Calculated properties

With r²SCAN+rVV10, we obtain for AgSb2Te3 (Immm) a unit-cell volume (Z = 2) of 346.1 Å³.